Co3NiSi4 (R3)
functional: PET-OMat-S (machine-learned potential)
unit cell volume (hexagonal axes, Z = 3): 262.9 Å³

Cs2K4PdPt3Rb2Te8 (P1)
functional: r2SCAN
unit cell volume (Z = 1): 704.1 Å³

SnMoS4 (Cm)
functional: rVV10
conventional cell volume (Z = 2): 256.9 Å³

wurtzite cadmium sulfide (P63mc)
functional: MACE-MPA-0 (machine-learned potential)
unit cell volume: 105.3 Å³
number of formula units Z: 2

scandium gallium arsenide (Sc10Ga3As3) (P-62m)
functional: r2SCAN
unit cell volume: 321.9 Å³
number of atoms in the cell: 16

magnesium thallium indium chloride (MgTlInCl4) (Cm)
functional: r2SCAN
cell volume V (Z = 2): 378.4 Å³
volume per atom: 27.03 Å³

silver indium nickel fluoride (Ag2InNiF8) (P2/m)
functional: rev-vdW-DF2
volume of the unit cell (Z = 1): 174.1 Å³
volume per atom: 14.51 Å³

CsPdO6Br (P312)
functional: r2SCAN
cell volume V: 148.6 Å³
number of formula units Z: 1

V-Co-Ga compound VCoGa8 (P4/mmm)
functional: r2SCAN
cell volume V: 173.5 Å³
number of formula units Z: 1
volume per atom: 17.35 Å³

hafnium germanide (HfGe) (Fm-3m)
functional: PBEsol
volume of the conventional unit cell (Z = 4): 154.4 Å³

Nb-Pt compound NbPt3 (I4/mmm)
functional: PBE
unit cell volume (8 atoms): 127.4 Å³

magnesium cadmium telluride (MgCdTe2) (Amm2)
functional: PET-MAD-S 1.6 (machine-learned potential)
unit cell volume: 557.5 Å³
number of atoms in the cell: 16

C2N4Nb3Ta3 (P-3m1)
functional: MACE-MPA-0 (machine-learned potential)
unit cell volume: 133.8 Å³
number of formula units Z: 1
volume per atom: 11.15 Å³

tsumgallite (gallium oxyhydroxide)
functional: HSE06+D3
conventional cell volume (Z = 4): 128.6 Å³

YFeSi (Pnma)
functional: r2SCAN
volume of the conventional unit cell: 216.1 Å³
number of atoms in the cell: 12

magnesium cadmium mercury sulfide (MgCd4Hg3S8) (P3m1)
functional: PBEsol
volume of the conventional unit cell: 394.9 Å³
number of atoms in the cell: 16
volume per atom: 24.68 Å³

Zr-Os compound ZrOs (Pm-3m)
functional: r2SCAN
cell volume V (Z = 1): 35.06 Å³
volume per atom: 17.53 Å³

Hf4RuRh3 (P4/mmm)
functional: r2SCAN
conventional cell volume: 137.0 Å³
number of atoms in the cell: 8
volume per atom: 17.12 Å³

AtAu (F-43m)
functional: HISS
unit cell volume: 292.6 Å³
number of atoms in the cell: 8
volume per atom: 36.58 Å³

Ti-Ru-Rh compound Ti3Ru2Rh (P4/mmm)
functional: SevenNet-0 (machine-learned potential)
unit cell volume (6 atoms): 88.86 Å³

BiVO3 (P4mm)
functional: PBE
unit cell volume (Z = 1): 63.08 Å³

Rb2Y3BO4N2 (R-3m)
functional: r2SCAN
unit cell volume (hexagonal axes, 36 atoms): 580.0 Å³
volume per atom: 16.11 Å³

barium phosphide (Ba3P) (P63/mcm)
functional: PBEsol
volume of the conventional unit cell (8 atoms): 431.0 Å³

AgAu3InBi (P-6m2)
functional: PBE
unit-cell volume (6 atoms): 128.3 Å³